{"formula": "NbHfN2", "sg": "P-6m2", "case": "substitutional tantalum on the niobium site (site 1 of 2), 1 in 12", "xc": "PBEsol", "substitution energy [eV]": 0.08}
{"formula": "alpha-SmB3O6", "xc": "r²SCAN", "incompressibility [GPa]": 137}
{"formula": "AlZnAg3Mg", "sg": "Cmcm", "xc": "r²SCAN", "ε2 at 3 eV excluding the intraband (Drude) term": 10, "ε2 at 5 eV excluding the intraband (Drude) term": 2.9}
{"formula": "MoKP2O7", "sg": "P2_1/c", "xc": "r²SCAN+U", "electron DOS effective mass [m_e]": 12, "effective density of states in the conduction band at 300 K [per cm³]": 1.1e+21, "separation between the lowest conduction band and the next one of the same spin [eV]": 0.00, "density-of-states mass md* for holes [m_e]": 18, "VB effective density of states at 300 K [per cm³]": 1.9e+21, "splitting between the top valence band and the next same-spin band [eV]": 0.00}
{"formula": "La2TeH4", "sg": "R-3m", "xc": "AM05", "E_f [eV atom⁻¹]": -0.86}
{"formula": "Al3Mo2", "sg": "I4/mmm", "xc": "r²SCAN", "incompressibility [GPa]": 155}
{"formula": "C6H5ClIN", "sg": "P2_12_12_1", "xc": "r²SCAN+rVV10 shifted to the HSE06 gap", "photon energy at which the direct absorption coefficient reaches 1 μm⁻¹ [eV]": 4.04, "calculated excess of the optical onset over the energy gap [eV]": 0.03, "photon energy at which the direct absorption coefficient reaches 10 μm⁻¹ [eV]": 4.23, "α at 589 nm (direct transitions only) [per μm]": 0.00, "ideal solar cell efficiency η (thickness L = 0.5 μm, direct absorption) [%]": 0.0}
{"formula": "AsPSe3", "sg": "Ima2", "xc": "r²SCAN+rVV10 shifted to the HSE06 gap", "calculated excess of the optical onset over the energy gap [eV]": 0.30, "photon energy at which the direct absorption coefficient reaches 10 μm⁻¹ [eV]": 2.65, "α at 589 nm (direct transitions only) [per μm]": 0.00, "ideal solar cell efficiency η (thickness L = 0.5 μm, direct absorption) [%]": 14.6}
{"formula": "C4H9P7", "sg": "P2_1/m", "xc": "r²SCAN+D3(BJ)", "N(E) within ~0.4 eV of EF [states/eV per atom]": 0.079}
{"formula": "In3GaP2Bi2", "sg": "Amm2", "xc": "MACE-MPA-0 (machine-learned potential)", "V/N [Å³ per atom]": 31.2}
{"formula": "Ga2RhMg3", "sg": "Immm", "xc": "PET-MAD-S 1.6 (machine-learned potential)", "remark": "doubtful: it relaxed to a cell whose proportions differ from the given one's by over 8%; without LO-TO splitting", "maximum zone-center phonon frequency (no LO-TO splitting) [cm⁻¹]": 301}
{"formula": "monolayer MoS2 in contact with Ti (10-10)", "xc": "r²SCAN+rVV10 with HSE06 band edges", "remark": "the sheet didn't stay whole; this method failed a lab check: a barrier's change between two contacts, against spectra", "barrier height ΦBn [eV]": 1.16, "barrier height ΦBp [eV]": 0.921}
{"formula": "LaMoO4", "sg": "Cmcm", "case": "(110) surface, ending in 2 O over Mo", "xc": "r²SCAN+U", "E_surf [J/m^2]": 0.60}
{"formula": "Sc5O4", "sg": "P-3m1", "case": "(01-12) surface", "xc": "r²SCAN", "work function φ [eV]": 2.73}
{"formula": "Al2MoTi3", "sg": "P-3m1", "case": "+0.75% uniaxial strain along [0001]", "xc": "PET-OMAD-S (machine-learned potential)", "E_strain [meV atom⁻¹]": 0.539, "uniaxial stress (tension positive) [GPa]": 1.516}
{"formula": "CuLa3Ge3", "sg": "Imm2", "case": "-3% biaxial strain in the (001) plane", "xc": "PBEsol", "lowest zone-center optical phonon frequency (negative if imaginary) [cm⁻¹]": 56.25}
{"formula": "Pt2Ir3Rh2", "sg": "Cmmm", "xc": "r²SCAN", "electronic density of states at the Fermi level N(EF) [per eV per atom]": 1.14}
{"formula": "IrYH6", "sg": "R-3m", "xc": "rSCAN", "calculated lowest direct bandgap [eV]": 3.222}
{"formula": "Sn6Au2Ir", "sg": "Immm", "case": "193Ir Mössbauer spectroscopy", "xc": "r²SCAN", "isomer shift at Ir nuclei with respect to a metallic Ir absorber [mm/s]": -0.64}
{"formula": "PuPO", "sg": "Cmcm", "xc": "r²SCAN", "dNN(P–P) [Å]": 2.23, "distance between the nearest plutonium and oxygen atoms [Å]": 2.30}
{"formula": "Cr4N", "sg": "I4_1md", "xc": "r²SCAN", "electronic density of states at the Fermi level N(EF) [per eV per atom]": 0.45}
{"formula": "CaCuCmO3Cl", "sg": "P4/nmm", "xc": "r²SCAN+U", "⟨q_Bader⟩(Ca) [e]": 1.60, "⟨q_Bader⟩(Cu) [e]": 1.07, "average QTAIM charge on Cm [e]": 2.08, "⟨q_Bader⟩(O) [e]": -1.31, "⟨q_Bader⟩(Cl) [e]": -0.82}
{"formula": "RbCdCrBr6", "sg": "P312", "xc": "r²SCAN+U+rVV10", "VB effective density of states at 300 K [per cm³]": 2e+21, "splitting between the top valence band and the next same-spin band [eV]": 0.00, "separation of the valence-band edges of the two spin channels [eV]": 0.01}
{"formula": "Ba2V2O7", "sg": "P-1", "xc": "r²SCAN", "occupation n_5p per Ba atom": 5.9, "band center ε_5p − E_VBM of occupied Ba states [eV]": -9.94, "occupation n_3d per V atom": 2.9, "band center ε_3d − E_VBM of occupied V states [eV]": -2.86, "occupation n_2p per O atom": 4.9, "band center ε_2p − E_VBM of occupied O states [eV]": -1.77}
{"formula": "Mo8AlCdGe2C4", "sg": "Imm2", "xc": "r²SCAN+rVV10", "N(E) within ~0.4 eV of EF [states/eV per atom]": 0.513}
{"formula": "TiCu2Cs2Se4", "sg": "P4_2/mcm", "xc": "r²SCAN+rVV10", "ω_max [cm⁻¹]": 358, "highest zone-center longitudinal optical phonon frequency [cm⁻¹]": 358, "first moment of the normalized phonon density of states [cm⁻¹]": 137, "Debye temperature θD from the average phonon frequency [K]": 262, "largest phonon band gap [cm⁻¹]": 107, "energy of zero-point lattice vibrations [meV atom⁻¹]": 25.4}
{"formula": "monolayer phosphorene in contact with Ti (10-11)", "xc": "r²SCAN+rVV10 with HSE06 band edges", "remark": "the sheet didn't stay whole; this method failed a lab check: a barrier's change between two contacts, against spectra", "barrier height ΦBn [eV]": 0.938, "barrier height ΦBp [eV]": 0.579}
{"formula": "GaZnRh2", "sg": "P4/mmm", "xc": "r²SCAN", "mean imaginary dielectric constant ε₂ due to interband transitions at wavelengths of 800 to 2500 nm": 15}
{"formula": "MnLa4OS6", "sg": "P6_3mc", "case": "substitutional nitrogen on the oxygen site, 1 in 4", "xc": "PBEsol", "remark": "not the ground state", "substitution energy [eV]": 4.53}
{"formula": "crystalline Ir on amorphous HfSiO4 with 7 O/nm² between them", "xc": "r²SCAN with HSE06 band edges", "remark": "a learned potential made the glass; doubtful", "barrier height ΦBp [eV]": 2.16}
{"formula": "hexagonal TaS2 (0001)/hexagonal InGaO3 (0001) interface", "xc": "r²SCAN+rVV10", "remark": "this method failed a lab check: work of separation", "W_sep [J/m^2]": 0.279}
{"formula": "Ga4PdCa", "sg": "Cmcm", "xc": "r²SCAN", "unscreened Drude plasma energy [eV]": 5.32, "lowest principal unscreened plasma frequency [eV]": 4.51, "lowest plasmon energy [eV]": 13.48, "−ε1/ε2 at 633 nm": 0.49, "percentage of solar radiation absorbed by an opaque slab [%]": 29, "daylight transmittance of a 10 nm film [%]": 18}